DFT results

Compound; Space group; Method; Result
PuLi4O4; C2/m, monoclinic; r²SCAN; "electron density of states mass 12 m_e; effective density of conduction states at 300 K 1e+21 per cm³; distance to the next conduction band of its spin 0.10 eV; hole mass 21 m_e; hole density of states mass 17 m_e; effective density of valence states at 300 K 1.7e+21 per cm³"
Fr3TeF8; I-42m, tetragonal; r²SCAN; "electron density of states mass 5.0 m_e; effective density of conduction states at 300 K 2.8e+20 per cm³; distance to the next conduction band of its spin 3.83 eV; hole mass 10 m_e; hole density of states mass 12 m_e; effective density of valence states at 300 K 1e+21 per cm³"
CeBaNa2Se4; P2/m, monoclinic; r2SCAN+rVV10; "electron density of states mass 23 m_e; effective density of conduction states at 300 K 2.8e+21 per cm³; distance to the next conduction band 0.00 eV; hole mass 1.3 m_e; hole density of states mass 3.1 m_e; effective density of valence states at 300 K 1.4e+20 per cm³"
V4Eu3LaO16; C222, orthorhombic; r²SCAN; "electron density of states mass 16 m_e; effective density of conduction states at 300 K 1.7e+21 per cm³; distance to the next conduction band of its spin 0.00 eV; distance to the conduction bottom of the other spin 2.71 eV; hole mass 20 m_e; hole density of states mass 9.7 m_e"
NbRbOBr2Cl2; C2, monoclinic; r2SCAN+rVV10; "electron density of states mass 3.4 m_e; effective density of conduction states at 300 K 1.6e+20 per cm³; distance to the next conduction band 0.63 eV; hole mass 1.9 m_e; hole density of states mass 3.7 m_e; effective density of valence states at 300 K 1.8e+20 per cm³"
RbHo(SeO4)2; P-3; r²SCAN; "electron density of states mass 0.60 m_e; effective density of conduction states at 300 K 1.2e+19 per cm³; distance to the next conduction band 1.22 eV; hole mass 10 m_e; hole density of states mass 18 m_e; effective density of valence states at 300 K 2e+21 per cm³"
CsRb2LaCl6; R3; r2SCAN+rVV10; "electron density of states mass 37 m_e; effective density of conduction states at 300 K 5.6e+21 per cm³; distance to the next conduction band 0.06 eV; hole mass 26 m_e; hole density of states mass 25 m_e; effective density of valence states at 300 K 3.1e+21 per cm³"
Nb6ZrCl18; R-3, rhombohedral; r2SCAN+rVV10; "electron density of states mass 7.2 m_e; effective density of conduction states at 300 K 4.8e+20 per cm³; distance to the next conduction band 0.00 eV; hole mass 10 m_e; hole density of states mass 5.7 m_e; effective density of valence states at 300 K 3.4e+20 per cm³"
ReCuSr2O6; C2/m, monoclinic; r²SCAN; "electron density of states mass 2.0 m_e; effective density of conduction states at 300 K 7.3e+19 per cm³; distance to the next conduction band 0.01 eV; hole mass 1.1 m_e; hole density of states mass 5.4 m_e; effective density of valence states at 300 K 3.1e+20 per cm³"
Sr3GeP4; Pnma; r2SCAN+rVV10; "electron density of states mass 1.8 m_e; effective density of conduction states at 300 K 6.1e+19 per cm³; distance to the next conduction band 0.00 eV; hole mass 0.39 m_e; hole density of states mass 0.98 m_e; effective density of valence states at 300 K 2.4e+19 per cm³"
Fe2SrOS2; Pmmn, orthorhombic; r²SCAN; "electron density of states mass 7.4 m_e; effective density of conduction states at 300 K 5.1e+20 per cm³; distance to the next conduction band of its spin 0.00 eV; hole mass 7.0 m_e; hole density of states mass 11 m_e; effective density of valence states at 300 K 8.7e+20 per cm³"
CeTl3Br6; P21/c, monoclinic; r2SCAN+U; "electron density of states mass 24 m_e; effective density of conduction states at 300 K 2.9e+21 per cm³; distance to the next conduction band of its spin 0.00 eV; distance to the conduction bottom of the other spin 0.81 eV; hole density of states mass 21 m_e; effective density of valence states at 300 K 2.5e+21 per cm³"
Co2P2O7·2H2O; P21/c, monoclinic; r2SCAN+U; "electron density of states mass 22 m_e; effective density of conduction states at 300 K 2.6e+21 per cm³; distance to the next conduction band of its spin 0.00 eV; hole density of states mass 17 m_e; effective density of valence states at 300 K 1.7e+21 per cm³; distance to the next valence band of its spin 0.00 eV"
ZrCs2As2O6; P-3m1, trigonal; r²SCAN; "electron density of states mass 1.4 m_e; effective density of conduction states at 300 K 4e+19 per cm³; distance to the next conduction band 0.49 eV; hole mass 2.1 m_e; hole density of states mass 6.4 m_e; effective density of valence states at 300 K 4.1e+20 per cm³"
C10H12I8N2Te; C2/c, monoclinic; r2SCAN+rVV10; "electron density of states mass 3.5 m_e; effective density of conduction states at 300 K 1.6e+20 per cm³; distance to the next conduction band 0.00 eV; hole mass 1.2 m_e; hole density of states mass 3.0 m_e; effective density of valence states at 300 K 1.3e+20 per cm³"
ZnCd2K3F9; P-3m1, trigonal; r²SCAN; "electron density of states mass 0.47 m_e; effective density of conduction states at 300 K 8.2e+18 per cm³; distance to the next conduction band 2.82 eV; hole mass 1.2 m_e; hole density of states mass 7.6 m_e; effective density of valence states at 300 K 5.2e+20 per cm³"